First-principles data

- ScRuAl4 in Pmma, #51: DFT-r2SCAN closest Ru–Al contact distance 2.36 Å, closest Sc–Ru contact distance 2.72 Å
- BiZnO3 in R3, #146, at 300 K: DFT-r2SCAN frequency ω at which the normalized cumulative κL reaches 50% 36 cm-1, frequency ω at which the normalized cumulative κL reaches 90% 137 cm-1
- eta-Mn3N2, N 1s core level, reference: TiN, in space group 225: DFT-r2SCAN core-electron binding energy (CEBE) measured from the Fermi level 396.78 eV, binding energy shift ΔEB -0.39 eV, initial-state contribution to the core-level shift -0.18 eV, core-level shift due to final-state effects -0.21 eV
- ordered MoTe1.5Se0.5 in P-6m2, #187, at 300 K: r2SCAN+rVV10 lattice thermal conductivity along the a axis within a single 100 nm grain 14 W/(m·K), lattice thermal conductivity along the b axis within a single 100 nm grain 14 W/(m·K), lattice thermal conductivity along the c axis within a single 100 nm grain 0.36 W/(m·K)
- NbFeIr2 in P4/mmm: r2SCAN+SOC magnetic moment per atom 0.51 Bohr magnetons per atom
- CsAuPo in Pmma, #51: DFT-HSE06 computed min. direct gap 1.62 eV, computed band-gap energy (incl. SOC) 1.26 eV, computed lowest direct energy gap with spin–orbit effects 1.32 eV
- famatinite-type In0.25Ga0.75N: DFT-PBEsol min. optical phonon freq. at Γ (imag. as negative) 158.2 cm-1
- HfPt2Al3 in Pmc21: DFT-r2SCAN hyperbolic bandwidth 0.00 eV, ⟨ε2^inter⟩ (800–2500 nm) 48
- Y2Pt3NiAl2 in P3m1: DFT-PBEsol (remark: without LO-TO splitting) top zone-centre optical mode 314 cm-1
- Pm-3m YAg(110) on Cmcm BaPdS2(110): r2SCAN+rVV10 shortest nearest-neighbour distance across the interface 2.45 Å, dipole-induced potential shift at the interface 0.65 eV
- Gd2O3 in R-3c, #167: DFT-r2SCAN bulk elastic modulus 137 GPa; vs observed: Gd2O3 (C-type cubic, Ia-3): bulk modulus 118 GPa (Birch-Murnaghan fit with B0' = 13.9, high-pressure XRD)
- ordered Sn0.25Si0.25Ge0.5 in P3m1, #156, +3% biaxial strain in the (0001) plane, other dimensions held: DFT-PBEsol DOS within ~0.2 eV of EF 0.088 states/eV per atom, elastic strain energy 19.67 meV atom⁻¹, mean in-plane stress σ∥ (positive = tensile) 4.119 GPa
- CaCo2Ga2B in P4/mmm, #123: DFT-r2SCAN closest Co–B contact distance 1.96 Å, closest Co–Ga contact distance 2.44 Å, closest Ca–B contact distance 2.76 Å
- BaSr2ZnSi2O8 in P-3m1, -2.25% biaxial strain in the (11-20) plane, other dimensions held: DFT-PBEsol elastic strain energy 12.36 meV atom⁻¹, mean in-plane stress σ∥ (positive = tensile) -7.220 GPa
- ordered Au7Sb0.5As0.5 in Amm2, #38: DFT-r2SCAN resistivity × MFP, worst axis 18.4 ×10⁻¹⁶ Ω m²
- ordered Ba0.8Ca0.2ZrO3 in P4/mmm, #123: DFT-r2SCAN elastic constant C11 320 GPa, elastic constant C12 87.4 GPa, elastic constant C13 83.0 GPa, elastic constant C33 324 GPa, elastic constant C44 73.2 GPa, elastic constant C66 87.3 GPa